1. chalcopyrite LiInS2: r²SCAN cell volume 365.2 Å³, number of formula units Z 4